With r²SCAN, we obtain for Mg2ZrS3O (space group Cm) (remark: doubtful: the cell and its end members may not have kept one structure) an enthalpy of mixing ΔH_mix from the C2/m end members Mg2ZrO4 and Mg2ZrS4 of 72.75 meV atom⁻¹.